Task: estimate the r²SCAN result for a neutral vacancy on the Rb sublattice in CrCsF6KRb (F-43m) (calculated in a cell of 40 atoms).
Answer: average outward breathing displacement of the defect's nearest neighbours 0.170 Å and largest atomic shift in the host crystal 0.188 Å

Q: What does PBEsol give for a neutral vacancy on the Pt sublattice in PtSeTe (P3m1) (calculated in a cell of 27 atoms)?
A: The average outward breathing displacement of the defect's nearest neighbours is 0.030 Å and the largest atomic shift in the host crystal is 0.114 Å.